At the optB86b-vdW level, PbFCl-type barium fluoride iodide shows a total spin moment of 0.00 μB per formula unit.
According to OFR2, cubic MnCo₇ (Fm3̄m) has a total spin moment of 14.31 μB per formula unit.
At the DFT-HSE06 level, Zn2Te7O16 (C2) shows a total spin moment of 0.00 μB per formula unit.
According to DFT-PBE, orthorhombic Li₂OsPtB₂ (Fdd2) has a total spin moment of 0.00 μB per formula unit.
At the DFT-r2SCAN level, monoclinic HfTc₂O₆ (C2/m) shows a magnetic moment of 0.00 μB/formula unit.
According to revPBE+D3, brown phase BaNd₂CuO₅ (remark: 4f moments left out) has a net magnetic moment of 1.00 μB/formula unit.
According to DFT-r2SCAN, Sc3PtN (Pm-3m) has a net moment of 1.27 μB/formula unit.
At the r²SCAN+rVV10 level, cubic Cd₁₂Zn₃GeSe₁₆ (I4̄3m) shows a total magnetization of 0.00 μB per formula unit.
According to r²SCAN+rVV10, triclinic KAg₂NpCl₈ (P1̄) has a total magnetic moment of 2.00 μB per formula unit.
According to DFT-r2SCAN, monoclinic Fe₂GeAs₃ (P2₁) (remark: the magnetic order is undecided) has a total magnetic moment of 1.00 μB/formula unit.
At the DFT-PBEsol level, Ir2Co3PtAl2 (Pmmm) (remark: another spin order may be lower) shows a magnetic moment of 4.69 μB/formula unit.
According to DFT (LDA), orthorhombic Fe₂Pt₇ (Fmmm) (remark: another spin order may be lower) has a magnetic moment per formula unit of 7.76 μB.
At the DFT-r2SCAN level, orthorhombic TmPdSn (Pnma) (remark: 4f moments left out) shows a magnetic moment of 0.00 μB per formula unit.
According to r²SCAN+rVV10, Li2SiN2 (P42/nmc) has a net moment per formula unit of 0.00 μB.
At the r²SCAN+rVV10 level, tetragonal Ta₃NbS₂ (P4mm) shows a magnetic moment of 0.00 μB/formula unit.
At the DFT-r2SCAN level, TaSeS (R3m) shows a magnetic moment of 0.73 μB per formula unit.
At the DFT-r2SCAN level, orthorhombic LiSrTa₂O₆(OH) (Ama2) shows a magnetic moment of 0.00 μB/formula unit.
At the DFT-PBE level, cubic TmCuSn (F4̄3m) (remark: 4f moments left out) shows a total magnetization of 0.00 μB per formula unit.
At the DFT-r2SCAN level, L12 zirconium trialuminide (Pm3̄m) shows a magnetic moment of 0.00 μB/formula unit.
At the DFT-r2SCAN level, tetragonal KLaTe₄ (P4/nbm) shows a total magnetic moment per formula unit of 0.00 μB.
According to DFT-HSE06, tetragonal Ca₃Ga₂N₄ (I4₁/acd) has a total magnetic moment of 0.00 μB per formula unit.
At the DFT-r2SCAN level, Heusler ScNi₂Al shows a magnetic moment per formula unit of 0.00 μB.
At the DFT-HSE06 level, KAgSe (P4/nmm) shows a total magnetic moment of 0.00 μB per formula unit.
At the DFT-r2SCAN level, hexagonal ScNbFe₄ (P6̄m2) (remark: another spin order may be lower) shows a net magnetic moment of 7.27 μB per formula unit.
At the DFT-r2SCAN level, orthorhombic BaPt₅Si₂ (Immm) shows a total magnetic moment of 0.00 μB per formula unit.
At the DFT-r2SCAN level, tetragonal CsRh₂Bi₂ (I4/mmm) shows a magnetic moment of 0.00 μB/formula unit.
At the r²SCAN+rVV10 level, rhombohedral NiFeGa₂S₅ (R3m) shows a net moment of 0.00 μB/formula unit.
According to SCAN, CoPt (Pm-3m) (remark: another spin order may be lower) has a total magnetization of 2.45 μB per formula unit.
At the DFT-HSE06 level, orthorhombic Mn₂Co₃NiAu₂N (Fmm2) (remark: another spin order may be lower) shows a magnetic moment of 14.51 μB per formula unit.
At the BEEF-vdW level, orthorhombic TiCo₅ (Cmmm) (remark: doubtful) shows a total magnetization of 5.77 μB per formula unit.
At the r²SCAN+rVV10 level, cubic Ba₂EuBiO₆ (Fm3̄m) (remark: the magnetic order is undecided) shows a magnetic moment of 0.00 μB per formula unit.
At the r²SCAN+rVV10 level, cubic NiRhIn₂ (Fm3̄m) shows a total magnetic moment per formula unit of 0.00 μB.